Simulation summary

DFT (r2SCAN) gives a BaCu₄As₂(0001) slab (R3̄m, No. 166) (Cu-terminated, with Cu and As beneath) a tensile surface stress averaged over directions of -0.3 N/m.
DFT (r2SCAN) predicts that the (001) surface of YPdGa (Pnma) (ending in Y over Pd) has a tensile surface stress averaged over directions of 1.6 N/m.